According to r²SCAN, the Ir-Pd-Zn compound IrPd2Zn4 (I4/mmm) has a N(E_F) of 0.26 per eV per atom. At the r²SCAN level, the Ag-Au-Zn compound Ag4Au3Zn4 (Imm2) shows a N(E_F) of 0.24 per eV per atom. At the r²SCAN level, Pd8SbTe2 (C2/m) shows a N(E_F) of 0.42 per eV per atom. At the r²SCAN level, the Mg-Zr compound MgZr5 (Cmmm) shows a N(E_F) of 1.04 per eV per atom. According to r²SCAN, La2Fe3Si5 (Ibam) has a N(E_F) of 0.39 per eV per atom. At the r²SCAN level, the calcium nickel silicide Ca3Ni2Si4 (C2/m) shows a N(E_F) of 0.44 per eV per atom. According to r²SCAN, the Cu-In-Sn compound CuInSn (F-43m) has a N(E_F) of 0.34 per eV per atom. At the r²SCAN level, the Zr-Ag compound Zr2Ag (P4/nmm) shows a N(E_F) of 1.03 per eV per atom.